Computed values

Compound	Symmetry	Method	Result
Nb<sub>2</sub>BAs	P6<sub>3</sub>/mmc, No. 194	r2SCAN meta-GGA	conventional cell volume 119.2 Å³; number of formula units Z 2
TaVGe	P-62m	r2SCAN meta-GGA	conventional cell volume 138.2 Å³; number of atoms in the cell 9